Q: What does r2SCAN give for NbRhIrZn (space group F-43m, No. 216)?
A: The average Bader volume per Nb atom is 12.1 Å3, the average Bader volume per Rh atom is 16.6 Å3, the average Bader volume per Ir atom is 19.8 Å3 and the average Bader volume per Zn atom is 10.9 Å3.

Task: estimate the r2SCAN result for beta-NaFeO2-type magnesium silicon nitride (external pressure of 2 GPa).
Answer: average volume per atom 10.5 Å3/atom

Q: What does HSE06 give for TlMnSnBr₆ (space group P312, No. 149)?
A: The theoretical direct band gap is 0.90 eV and the theoretical band gap with SOC is 0.78 eV.

Q: What does r2SCAN give for La₄PNS₂ (space group P2/m, No. 10)?
A: The density of states at the Fermi level is 0.34 per eV per atom.

Task: estimate the r2SCAN result for BaBiAlO₄ (space group P2₁/m, No. 11).
Answer: theoretical direct band gap 3.39 eV and theoretical band gap with SOC 3.22 eV

Q: What does r2SCAN give for Ni₃Pt (space group Pmm2, No. 25)?
A: The ε_2 at 3 eV excluding the intraband (Drude) term is 12 and the ε_2 at 5 eV excluding the intraband (Drude) term is 5.3.

Task: estimate the r2SCAN+rVV10 shifted to the HSE06 gap result for plumbous oxide (space group Cmcm, No. 63).
Answer: n_∞ 2.57, high-frequency dielectric constant 6.62, n at 589 nm 2.81, long-wavelength refractive-index anisotropy 0.160, optical birefringence at 589 nm 0.269 and threshold energy for direct absorption of 1 per micrometer 2.38 eV
When PbO (litharge, P4/nmm) is measured, the refractive index is 2.665. When PbO (massicot, Pbcm) is measured, the size of the birefringence is 0.2 (at 671 nm, greatest minus least index, Li light).

Q: What does r2SCAN+U give for MgInMoO₄ (space group Imma, No. 74)?
A: The In NQCC (absolute value) is 50.2 MHz, the highest zero-field quadrupole resonance frequency of the In nuclei is 8.29 MHz, the electric field gradient V_zz at Mo is 1.40 ×10²¹ V/m², the asymmetry parameter of the electric field gradient at Mo is 0.40, the Mo NQCC (absolute value) is 0.744 MHz and the highest zero-field quadrupole resonance frequency of the Mo nuclei is 0.217 MHz.